| Crystal | Method | Remark | Result |
|---|---|---|---|
| InₓAl₁₋ₓAs (x = 0.8125)/In₀.₅Al₀.₅As₀.₅Sb₀.₅ heterojunction, coherently strained to (001)-oriented InAs | HSE06 + spin-orbit coupling | - | electron barrier from the first layer into the second 0.652 eV; hole barrier from the first layer into the second -0.198 eV; calculated first layer's gap 0.589 eV; calculated second layer's gap 1.042 eV |
| SrₓCa₁₋ₓHfO₃ (x = 0.5)/KTaO₃ heterojunction, coherently strained to (001)-oriented KTaO₃ | a dielectric-dependent hybrid + spin-orbit coupling | this method failed a lab check: barrier for electrons | electron barrier from the first layer into the second -2.454 eV |
| BaZrₓTi₁₋ₓO₃ (x = 0.5)/KNbO₃ heterojunction, coherently strained to (001)-oriented BaZr₀.₅Ti₀.₅O₃ | a dielectric-dependent hybrid + spin-orbit coupling | this method failed a lab check: barrier for electrons | electron barrier from the first layer into the second -1.053 eV |
| In0.5625Al0.4375As0.0625P0.9375/In0.125Al0.875As0.3125P0.6875 on GaAs(001) | HSE06 + spin-orbit coupling | - | electron barrier from the first layer into the second -0.293 eV; hole barrier from the first layer into the second 0.066 eV; calculated first layer's gap 2.186 eV; calculated second layer's gap 1.959 eV |
| SrHfO₃/KNbO₃ heterojunction, coherently strained to (001)-oriented CaHfO₃ | a dielectric-dependent hybrid + spin-orbit coupling | this method failed a lab check: barrier for electrons | electron barrier from the first layer into the second -3.059 eV |
| Al0.3125Ga0.6875As0.625P0.375/In0.1875Al0.4375Ga0.375P on GaAs0.375P0.625(001) | HSE06 + spin-orbit coupling | - | electron barrier from the first layer into the second -0.143 eV; hole barrier from the first layer into the second 0.463 eV; calculated first layer's gap 1.901 eV; calculated second layer's gap 2.221 eV |
| BaHfₓTi₁₋ₓO₃ (x = 0.5)/BaSnO₃ heterojunction, coherently strained to (001)-oriented BaSnO₃ | a dielectric-dependent hybrid + spin-orbit coupling | this method failed a lab check: barrier for electrons | electron barrier from the first layer into the second -1.55 eV |
| GaAs₁₋ₓSbₓ (x = 0.6875)/InP heterojunction, coherently strained to (110)-oriented InP | HSE06 + spin-orbit coupling | - | electron barrier from the first layer into the second -0.331 eV; hole barrier from the first layer into the second 1.022 eV; calculated first layer's gap 0.693 eV; calculated second layer's gap 1.384 eV |
| In₀.₃₇₅Ga₀.₆₂₅As₀.₄₃₇₅P₀.₅₆₂₅/In₀.₀₆₂₅Al₀.₉₃₇₅As₀.₅₆₂₅P₀.₄₃₇₅ heterojunction, coherently strained to (001)-oriented GaAs | HSE06 + spin-orbit coupling | - | electron barrier from the first layer into the second -0.0210 eV; hole barrier from the first layer into the second 0.495 eV; calculated first layer's gap 1.48 eV; calculated second layer's gap 1.95 eV |
| BiAlO₃/NaₓAg₁₋ₓSbO₃ (x = 0.5) heterojunction, coherently strained to (001)-oriented Na₀.₅Ag₀.₅SbO₃ | a dielectric-dependent hybrid + spin-orbit coupling | this method failed a lab check: barrier for electrons | electron barrier from the first layer into the second -1.098 eV |
| In₀.₂₅Al₀.₅₆₂₅Ga₀.₁₈₇₅As₀.₅Sb₀.₅/InAs heterojunction, coherently strained to (110)-oriented InAs | HSE06 + spin-orbit coupling | - | electron barrier from the first layer into the second -0.898 eV; hole barrier from the first layer into the second 0.173 eV; calculated first layer's gap 1.025 eV; calculated second layer's gap 0.300 eV |
| InₓGa₁₋ₓAs (x = 0.9375)/AlAs₁₋ₓSbₓ (x = 0.75) heterojunction, coherently strained to (001)-oriented In₀.₈₇₅Al₀.₁₂₅As | HSE06 + spin-orbit coupling | - | electron barrier from the first layer into the second 1.24 eV; hole barrier from the first layer into the second -0.0850 eV; calculated first layer's gap 0.322 eV; calculated second layer's gap 1.47 eV |
| In0.5625Ga0.4375As0.125P0.875/Al0.5625Ga0.4375As on GaAs(001) | HSE06 + spin-orbit coupling | - | electron barrier from the first layer into the second 0.312 eV; hole barrier from the first layer into the second -0.030 eV; calculated first layer's gap 1.674 eV; calculated second layer's gap 1.956 eV |
| Si₁₋ₓSnₓ (x = 0.09375)/Si₁₋ₓGeₓ (x = 0.9375) heterojunction, coherently strained to (001)-oriented Ge | HSE06 + spin-orbit coupling | - | electron barrier from the first layer into the second 0.584 eV; calculated second layer's gap 0.760 eV |
| CdₓMg₁₋ₓS (x = 0.25)/ZnSe₁₋ₓTeₓ (x = 0.125) heterojunction, coherently strained to (110)-oriented GaAs | HSE06 + spin-orbit coupling | - | electron barrier from the first layer into the second -0.111 eV; hole barrier from the first layer into the second -1.52 eV; calculated first layer's gap 3.71 eV; calculated second layer's gap 2.08 eV |
| MgTe/Zn₀.₁₂₅Cd₀.₈₇₅Se₀.₂₅Te₀.₇₅ heterojunction, coherently strained to (110)-oriented CdTe | HSE06 + spin-orbit coupling | - | electron barrier from the first layer into the second -1.300 eV; hole barrier from the first layer into the second -0.596 eV; calculated first layer's gap 2.891 eV; calculated second layer's gap 0.995 eV |
| ZnSe/Zn₀.₃₇₅Cd₀.₆₂₅S₀.₇₅Se₀.₂₅ heterojunction, coherently strained to (001)-oriented GaAs | HSE06 + spin-orbit coupling | - | electron barrier from the first layer into the second -0.567 eV; hole barrier from the first layer into the second 0.381 eV; calculated first layer's gap 2.318 eV; calculated second layer's gap 2.132 eV |
| InAs₁₋ₓPₓ (x = 0.9375)/InAs₁₋ₓPₓ (x = 0.25) heterojunction, coherently strained to (001)-oriented AlAs₀.₂₅Sb₀.₇₅ | HSE06 + spin-orbit coupling | - | electron barrier from the first layer into the second -0.314 eV; hole barrier from the first layer into the second -0.186 eV; calculated first layer's gap 1.039 eV; calculated second layer's gap 0.539 eV |
| In0.5Ga0.5P/In0.25Al0.75As on GaAs(001) | HSE06 + spin-orbit coupling | - | electron barrier from the first layer into the second 0.0276 eV; hole barrier from the first layer into the second -0.177 eV; calculated first layer's gap 1.94 eV; calculated second layer's gap 1.79 eV |
| β-Al1.25In0.5Ga0.25O3/β-Ga2O3 on β-Ga2O3(010) | a dielectric-dependent hybrid + spin-orbit coupling | - | electron barrier from the first layer into the second -0.429 eV; calculated first layer's gap 5.59 eV; calculated second layer's gap 5.04 eV |
| Ge₁₋ₓSnₓ (x = 0.09375)/AlP₁₋ₓSbₓ (x = 0.375) heterojunction, coherently strained to (110)-oriented Ge | HSE06 + spin-orbit coupling | this method failed a lab check: barrier for electrons | electron barrier from the first layer into the second -0.088 eV |
| In₀.₁₈₇₅Al₀.₆₈₇₅Ga₀.₁₂₅P/AlP heterojunction, coherently strained to (110)-oriented In₀.₁₈₇₅Al₀.₆₈₇₅Ga₀.₁₂₅P | HSE06 + spin-orbit coupling | - | electron barrier from the first layer into the second -0.171 eV; hole barrier from the first layer into the second 0.134 eV; calculated first layer's gap 2.21 eV; calculated second layer's gap 2.17 eV |
| CdₓZn₁₋ₓO (x = 0.125)/ZnO heterojunction, coherently strained to (101̄0)-oriented GaN | HSE06 + spin-orbit coupling | - | electron barrier from the first layer into the second 0.284 eV; calculated first layer's gap 2.13 eV; calculated second layer's gap 2.47 eV |
| In0.4375Ga0.5625As/In0.8125Ga0.1875As on InP(001) | HSE06 + spin-orbit coupling | - | electron barrier from the first layer into the second -0.135 eV; hole barrier from the first layer into the second -0.071 eV; calculated first layer's gap 0.627 eV; calculated second layer's gap 0.421 eV |
| AlAs/In0.125Ga0.875As on AlAs(001) | HSE06 + spin-orbit coupling | - | electron barrier from the first layer into the second -0.283 eV; hole barrier from the first layer into the second -0.630 eV; calculated first layer's gap 1.992 eV; calculated second layer's gap 1.079 eV |
| InAs/In₀.₈₁₂₅Ga₀.₁₈₇₅As₀.₆₂₅P₀.₃₇₅ heterojunction, coherently strained to (001)-oriented InP | HSE06 + spin-orbit coupling | - | electron barrier from the first layer into the second 0.232 eV; hole barrier from the first layer into the second 0.246 eV; calculated first layer's gap 0.319 eV; calculated second layer's gap 0.796 eV |
| In0.875Al0.125As/In0.8125Ga0.1875P on InP(001) | HSE06 + spin-orbit coupling | - | electron barrier from the first layer into the second 0.353 eV; hole barrier from the first layer into the second 0.415 eV; calculated first layer's gap 0.600 eV; calculated second layer's gap 1.37 eV |
| InₓAl₁₋ₓAs (x = 0.9375)/AlₓGa₁₋ₓSb (x = 0.3125) heterojunction, coherently strained to (001)-oriented GaSb | HSE06 + spin-orbit coupling | - | electron barrier from the first layer into the second 1.108 eV; hole barrier from the first layer into the second -0.483 eV; calculated first layer's gap 0.359 eV; calculated second layer's gap 0.984 eV |
| In₀.₆₈₇₅Al₀.₁₂₅Ga₀.₁₈₇₅P/InP heterojunction, coherently strained to (001)-oriented InP | HSE06 + spin-orbit coupling | - | electron barrier from the first layer into the second -0.216 eV; hole barrier from the first layer into the second 0.050 eV; calculated first layer's gap 1.550 eV; calculated second layer's gap 1.384 eV |
| β-(AlₓGa₁₋ₓ)₂O₃ (x = 0.625)/β-AlGaO₃ heterojunction, coherently strained to (2̄01)-oriented β-Al₀.₇₅Ga₁.₂₅O₃ | a dielectric-dependent hybrid + spin-orbit coupling | - | electron barrier from the first layer into the second -0.212 eV; calculated first layer's gap 6.578 eV; calculated second layer's gap 6.275 eV |
| β-AlInₓGa₁₋ₓO₃ (x = 0.5)/β-AlₓIn₁₋ₓGaO₃ (x = 0.75) heterojunction, coherently strained to (010)-oriented β-AlIn₀.₅Ga₀.₅O₃ | a dielectric-dependent hybrid + spin-orbit coupling | - | electron barrier from the first layer into the second 0.440 eV; calculated first layer's gap 5.136 eV; calculated second layer's gap 5.467 eV |
| InₓGa₁₋ₓAs (x = 0.0625)/AlₓGa₁₋ₓAs (x = 0.125) heterojunction, coherently strained to (001)-oriented GaAs | HSE06 + spin-orbit coupling | - | electron barrier from the first layer into the second 0.145 eV; hole barrier from the first layer into the second 0.103 eV; calculated first layer's gap 1.191 eV; calculated second layer's gap 1.439 eV |